First-principles data

* B3N4Sb (No. 8): rev-vdW-DF2 avg. NN distance at the Sb site (4 neighbors) 2.222 Å
* amorphous O-Hf-Si (16.7 at.% Hf and 16.7 at.% Si, balance O), carbon interstitial (C_{i}), averaged over sites: HSE06 (remark: this method missed its lab check; a learned potential made the glass) vertical (Franck–Condon) +3 → +2 transition level above the VBM 4.31 eV, vertical CTL (+3 → +2) depth from the CBM 1.60 eV, vertical (Franck–Condon) +1 → +2 transition level above the VBM 0.68 eV, vertical CTL (+1 → +2) depth from the CBM 5.26 eV, vertical (Franck–Condon) +1 → 0 transition level above the VBM 4.46 eV, vertical CTL (+1 → 0) depth from the CBM 1.49 eV
* Ag5Cu2 (No. 139): EAM (force field) minimum optical phonon frequency ω_min at the Γ point (imaginary modes negative) 54.15 cm-1
* BiMg2Na3O6 (No. 12), absolute temperature 300 K: r2SCAN grain-interior phonon thermal conductivity parallel to a at 100 nm grain size 5.1 W/mK, b-axis lattice thermal conductivity of a single 100 nm grain 4.9 W/mK, lattice thermal conductivity along the c axis within a single 100 nm grain 2.9 W/mK
* Al3AuIr2Zr3 (No. 189): r2SCAN intraband plasma frequency 3.44 eV, vF,rms 4.77 ×10⁵ m/s, product of resistivity and mean free path 25.0 ×10⁻¹⁶ Ω m², smallest principal plasma frequency 0.95 eV, maximum plasma frequency 5.81 eV, resistivity × MFP along the best axis 9.16 ×10⁻¹⁶ Ω m²
* Al3CoNi2Ru2 (No. 160), under uniaxial strain of +1% in the [1-100] direction: PBEsol+DMFT max. long-lived d moment (PM state) 1.671 μB, largest equal-time local magnetic moment of any d shell 1.920 μB
* Se4SnTi (No. 12), -1.2% equibiaxial strain in (100): LDA minimum optical phonon frequency ω_min at the Γ point (imaginary modes negative) 43.04 cm-1
* Pm-3m SrTiO3(110) on R3c BiAlO3(11-20): r2SCAN+rVV10 shortest nearest-neighbor distance across the interface 1.90 Å
* Cu2GaInS4 (No. 82): r2SCAN NLO coefficient d_powder 19.9 pm/V, d_max for E(2ω) ∥ E(ω) 27.3 pm/V, nonlinear optical Miller delta δM 0.061 pm/V
* Mg2ZnN2 (I4/mmm), electrons: r2SCAN with spin–orbit coupling (remark: The undoped crystal's own electrons and holes change the coefficient by 10 μV/K or more up to 10¹⁸ per cm³ at 600 K and up to 10¹⁹ at 900 K, and the second set's often at heavier doping and lower temperature too. Those values hang on the gap, and on giving electrons and holes the same relaxation time. r2SCAN usually makes a gap too narrow. HSE06 gives these bands a gap of 1.33 eV) absolute Seebeck coefficient S(T = 300 K) at doping level N = 1e+18 cm⁻³ -509 uV/K, absolute Seebeck coefficient S(T = 300 K) at doping level N = 1e+19 cm⁻³ -314 uV/K, absolute Seebeck coefficient S(T = 300 K) at doping level N = 1e+20 cm⁻³ -136 uV/K, absolute Seebeck coefficient S(T = 300 K) at doping level N = 1e+21 cm⁻³ -38 uV/K
* AgAuSc, (100) slab, approximately 9 Å thick, with Cu on the outermost Ag sites: HISS+SOC calculated VBM–CBM gap 0.00 eV
* Ga3Pt2Sc2Si (No. 8): r2SCAN compression modulus 138 GPa
* Y2CrTiO6 (P21/c): r2SCAN+U ΔEf -3.41 eV atom⁻¹
* MnRh2Pt (P4/mmm): r2SCAN Mn-site μ_spin magnitude (incl. SOC) 3.86 μB
* K2ZnGe2O6 (C2221): r2SCAN conduction-band effective mass along c 0.41 m₀, electron effective mass along [010] 0.43 m₀, electron effective mass along a 0.45 m₀
* GaTiZnZr (No. 119): LAK density of states N(E) averaged over approximately EF ± 0.4 eV 0.696 states/eV per atom